r2SCAN meta-GGA gives Al8 As3 N4 P1 in Cm a unit cell volume (32 atoms) of 487.4 Å³. HSE06 hybrid DFT predicts that Mg2Cd3Se3Te2 in R3m has a cell volume (hexagonal axes) of 915.2 Å³ and a number of formula units Z of 3. r2SCAN meta-GGA predicts that La2IrSi in Amm2 has a volume of the conventional unit cell of 202.3 Å³ and a number of atoms in the cell of 8. r²SCAN+rVV10 predicts that cesium rubidium silver arsenide (CsRbAgAs) in P21/m has a cell volume V (Z = 2) of 270.5 Å³. DFT-LDA predicts that zinc blende Sn0.5Ge0.5 has a conventional cell volume of 221.1 Å³ and a number of atoms in the cell of 8. r2SCAN meta-GGA predicts that indium gallium arsenide (InGa2As3) in Cmc21 has a unit-cell volume (Z = 4) of 588.1 Å³. r2SCAN meta-GGA predicts that C1 N2 Nb1 Ta2 in Amm2 has a volume of the unit cell (Z = 2) of 140.0 Å³. r²SCAN+rVV10 predicts that Br5 Pt1 Rh1 Se1 in P-1 has a cell volume V of 413.1 Å³ and a number of atoms in the cell of 16.